First-principles data

compound  space group  case  theory  remark  result
Ti5ZnCd2  I4/mmm  -  GGA-PBEsol  -  density of states N(E) averaged over approximately EF ± 0.2 eV 1.027 states/eV per atom
Al1 Mo1 Ti2  -  (110)-oriented slab, slab thickness of about 14 Å  HSEsol  -  density of states N(E) averaged over approximately EF ± 0.2 eV 0.681 states/eV per atom
trigonal Ge2 Te3  P3̄1m  two-dimensional (2D) nanosheet, 2 monolayers  DFT-LDA  doubtful  density of states N(E) averaged over approximately EF ± 0.2 eV 0.392 states/eV per atom
rhombohedral Al1 As1 Ga1 N1  R3m  shear strain of +2.4% between the [0001] and [112̄0] directions  DFT-LDA  -  density of states N(E) averaged over approximately EF ± 0.2 eV 0.154 states/eV per atom; ⟨vF⟩ 5.118 10⁵ m/s; elastic strain energy 1.072 meV atom⁻¹; stress in shear 0.908 GPa
Sc5N4  R-3m  -  vdW-DF3-opt1  -  density of states N(E) averaged over approximately EF ± 0.2 eV 0.284 states/eV per atom
orthorhombic Re1 Rh2  Cmcm  under an applied pressure of 7.5 GPa  GGA-PBEsol  -  density of states N(E) averaged over approximately EF ± 0.2 eV 0.611 states/eV per atom
LaPd2Au  P4/mmm  -  r²SCAN+D3(BJ)-ATM+SOC  -  density of states N(E) averaged over approximately EF ± 0.2 eV 0.229 states/eV per atom; ⟨vF⟩ 5.959 10⁵ m/s
fluorite-type platinum dialuminide  Fm3̄m  -  GGA-PBEsol  -  density of states N(E) averaged over approximately EF ± 0.2 eV 0.394 states/eV per atom; ⟨vF⟩ 9.940 10⁵ m/s